DFT results

α-quartz BeF2, 300 K / DFT-r2SCAN / isochoric volumetric heat capacity: 2.54 MJ/(m³ K)
β-V2Cu2O7, 300 K / DFT-r2SCAN / isochoric volumetric heat capacity: 2.31 MJ/(m³ K)